[DFT (r2SCAN)] pyrochlore lanthanum dititanate (remark: has imaginary modes): electronic permittivity = 5.59, refractive index = 2.36, birefringence = 0.000, reflectance below the gap = 0.164, electronic polarisability = 20.5 Å³ per formula unit, highest polar longitudinal frequency = 669 cm-1